{"compound": "HfIrPdIn", "space_group": "F-43m, cubic", "method": "r2SCAN", "colour CIELAB (L*)": 69, "colour CIELAB (a*)": -5, "colour CIELAB (b*)": 0.00, "colour CIELAB (C*)": 6}
{"compound": "La3HfBi5", "space_group": "P63/mcm, hexagonal", "method": "r2SCAN+rVV10", "colour CIELAB (L*)": 77, "colour CIELAB (a*)": -1, "colour CIELAB (b*)": 1, "colour CIELAB (C*)": 1}
{"compound": "Ti3Ru2Pd", "space_group": "P4/mmm, tetragonal", "method": "r2SCAN", "colour CIELAB (L*)": 77, "colour CIELAB (a*)": 0.00, "colour CIELAB (b*)": -1, "colour CIELAB (C*)": 1}
{"compound": "CuZn2Ga", "space_group": "P4/mmm", "method": "r2SCAN", "colour CIELAB (L*)": 88, "colour CIELAB (a*)": 1, "colour CIELAB (b*)": -2, "colour CIELAB (C*)": 2}